DFT results

formula & space group & method & result \\
\hline
γ-Ge3N4 & - & DFT-r2SCAN & unit cell volume (Z = 8) 554.5 Å³ \\
Y5Ni2Al3 & Cmcm & DFT-r2SCAN & unit cell volume 912.4 Å³; number of atoms in the cell 40 \\
chalcopyrite CuAlSe2 & I-42d & DFT-r2SCAN & conventional cell volume (16 atoms) 345.5 Å³ \\
Sr2Ir2GaSn & P4mm & PET-OMAD-S (machine-learned potential) & volume of the unit cell (6 atoms) 143.8 Å³ \\
YSeCl & Pmmn & r2SCAN+rVV10 & conventional cell volume (6 atoms) 171.2 Å³ \\
CsTaB2O6 & Amm2 & r2SCAN+rVV10 & unit cell volume (Z = 2) 290.2 Å³ \\
half-Heusler NbCoSb & - & DFT (LDA) & unit cell volume (12 atoms) 203.5 Å³ \\
RbPt2Se3 & R-3m & DFT (LDA) & conventional cell volume (hexagonal axes, Z = 6) 914.9 Å³; volume per atom 25.41 Å³ \\
ordered Cs1.5Na1.5P & R-3m & DFT-r2SCAN & unit cell volume (hexagonal axes) 929.1 Å³; number of atoms in the cell 24; volume per atom 38.71 Å³ \\
BOF & Pna2_1 & r2SCAN+D4 & volume of the conventional unit cell 139.3 Å³; number of atoms in the cell 12; volume per atom 11.61 Å³ \\
Ti & P6/mmm & DFT (LDA) & unit cell volume 47.38 Å³; number of atoms in the cell 3 \\
InPb2Bi & P4/mmm & DFT-r2SCAN & volume of the unit cell 122.2 Å³; number of atoms in the cell 4 \\
SrTa2O6 & Pnma & AM05 & cell volume (Z = 4) 473.0 Å³; volume per atom 13.14 Å³ \\
TaFePtPd & I-4m2 & DFT-r2SCAN & cell volume 118.3 Å³; number of atoms in the cell 8 \\
Ag3CuSi2Te6 & P-1 & r2SCAN+rVV10 & volume of the conventional unit cell (24 atoms) 706.6 Å³ \\
AgCuCdGeSe3S & P1 & SOGGA & unit-cell volume (8 atoms) 183.4 Å³ \\